With HSEsol, we obtain for B3AlPSb3 [R3m, #160] a volume of the unit cell (hexagonal axes, Z = 3) of 437.3 Å³.
With r²SCAN, we obtain for TaO [Pm-3m, #221] a volume of the unit cell (Z = 3) of 74.52 Å³ and a volume per atom of 12.42 Å³.
With HSE, we obtain for ZrAu2 [I4/mmm] a volume of the unit cell (Z = 2) of 111.8 Å³ and a volume per atom of 18.64 Å³.
Calculations on TiMoSe4 [Cmm2, #35] with rev-vdW-DF2 yield a volume of the unit cell (Z = 2) of 252.9 Å³.
Calculations on Ir2InGe [P4/mmm, #123] with GGA-PBEsol yield a volume of the unit cell of 61.63 Å³ and a number of atoms in the cell of 4.
With vdW-DF, we obtain for TiRuIr6 [P4/mmm, #123] a volume of the unit cell of 119.7 Å³ and a number of formula units Z of 1.
With r²SCAN, we obtain for Bi6O5F8 [P1] a volume of the unit cell of 283.3 Å³ and a number of atoms in the cell of 19.
Calculations on UIrSi [Pnma, #62] with MACE-MPA-0 (machine-learned potential) yield a volume of the unit cell of 215.1 Å³ and a number of formula units Z of 4.